Simulation summary

Within r²SCAN, WRb2Br6 (No. 225) is found to have a unit cell volume of 1161 Å³ and a number of atoms in the cell of 36. Cu4BaP2 (No. 65) was studied in MACE-MPA-0 (machine-learned potential), where its unit cell volume (14 atoms) equals 250.2 Å³ and its volume per atom equals 17.87 Å³. Within MACE-MPA-0 (machine-learned potential), Co5FeMn (No. 10) is found to have a cell volume (14 atoms) of 152.9 Å³. MoNpCa2O6 (No. 14) was studied in r2SCAN+U, where its unit cell volume (20 atoms) equals 264.8 Å³. arsenopyrite-type RhSb2 was studied in PET-OMat-S (machine-learned potential), where its volume of the unit cell (12 atoms) equals 270.5 Å³ and its volume per atom equals 22.54 Å³. CdZnO2 (No. 115) was studied in WC, where its conventional cell volume (4 atoms) equals 55.41 Å³ and its volume per atom equals 13.85 Å³. Hf2B2O7 (No. 92) was studied in r²SCAN, where its conventional cell volume (Z = 4) equals 414.9 Å³ and its volume per atom equals 9.430 Å³. Within GGA-PBEsol, In3PSb2 (No. 156) is found to have a unit cell volume (Z = 1) of 188.5 Å³. Within revPBE, Fe2Ta (No. 194) is found to have a unit-cell volume (12 atoms) of 159.0 Å³ and a volume per atom of 13.25 Å³. Within GGA-PBE, Sc4YN5 (No. 71) is found to have a unit cell volume (Z = 2) of 244.0 Å³ and a volume per atom of 12.20 Å³. Cs2LiFeF6 (P-3m1) was studied in AM05, where its volume of the unit cell (Z = 1) equals 177.5 Å³. Within r²SCAN, Al3CoO6 (No. 146) is found to have a unit cell volume (hexagonal axes) of 255.3 Å³, a number of formula units Z of 3 and a volume per atom of 8.510 Å³. B5N3As2 (No. 8) was studied in SOGGA, where its unit cell volume equals 170.4 Å³ and its number of formula units Z equals 2. Within HSE, Cu2K2GeS4 (No. 21) is found to have a volume of the conventional unit cell of 393.3 Å³ and a number of atoms in the cell of 18. Within GGA-PBE, high-temperature hexagonal CuCsCl3 is found to have a unit cell volume (Z = 2) of 281.9 Å³. Within WC, AlAg2Pd2 (No. 139) is found to have a conventional cell volume (10 atoms) of 152.7 Å³ and a volume per atom of 15.27 Å³. InSc2N3 (No. 12) was studied in GGA-PBE, where its unit cell volume (Z = 4) equals 289.0 Å³ and its volume per atom equals 12.04 Å³. Cs3Zn3BiP2 (Cmcm) was studied in LAK, where its unit-cell volume equals 1193 Å³ and its number of atoms in the cell equals 36. Within r²SCAN, NbFeIrZn (F-43m) is found to have a cell volume V of 230.1 Å³ and a number of formula units Z of 4. Within r²SCAN, alpha-ZnP2O6 is found to have a cell volume of 409.0 Å³ and a number of formula units Z of 4. Within MACE-MPA-0 (machine-learned potential), AlIn5Pd3 (No. 156) is found to have a volume of the conventional unit cell of 196.2 Å³ and a number of atoms in the cell of 9. Within r²SCAN, Al2Ca3As4 (No. 15) is found to have a cell volume V of 871.0 Å³, a number of formula units Z of 4 and a volume per atom of 24.19 Å³. Within optPBE-vdW, AlAgTeSe (No. 24) is found to have a volume of the unit cell (16 atoms) of 456.3 Å³ and a volume per atom of 28.52 Å³. YB2C2 (No. 127) was studied in GGA-PBEsol, where its volume of the conventional unit cell equals 99.66 Å³ and its number of atoms in the cell equals 10. Within r2SCAN+rVV10, TaThGe2 (No. 62) is found to have a unit cell volume (Z = 4) of 334.7 Å³. Within GGA-PBEsol, RhLi2K2O4 (No. 12) is found to have a conventional cell volume (Z = 2) of 211.6 Å³. Sb4Se3Te3 (C2/m) was studied in SevenNet-l3i5 (machine-learned potential), where its unit-cell volume (20 atoms) equals 640.9 Å³. Zr3NbPd8 (C2/m) was studied in HSE, where its unit cell volume equals 402.2 Å³ and its number of formula units Z equals 2. Hf3Te4 (C2/m) was studied in r²SCAN, where its unit cell volume (14 atoms) equals 374.2 Å³. Within r²SCAN, CoSc2 (No. 140) is found to have a volume of the unit cell (Z = 4) of 224.9 Å³. Within r2SCAN+rVV10, NaSb3O4Cl2 (No. 38) is found to have a cell volume of 333.4 Å³ and a number of atoms in the cell of 20. A15 V3Sb (Pm-3n) was studied in GGA-PBEsol, where its volume of the unit cell (Z = 2) equals 115.5 Å³.